Calculated properties

LuInSi2O7 [C2] by PET-OMAD-S (machine-learned potential) => unit cell volume (22 atoms) 272.0 Å³
Sr6Au2O [P21/c] by DFT (r2SCAN) => unit cell volume (Z = 2) 597.4 Å³
tetragonal Sn [No. 141] by MACE-MPA-0 (machine-learned potential) => unit cell volume (4 atoms) 143.2 Å³, volume per atom 35.80 Å³
NbCo3P2 [P21/m] by r2SCAN+rVV10 => unit cell volume (Z = 2) 138.6 Å³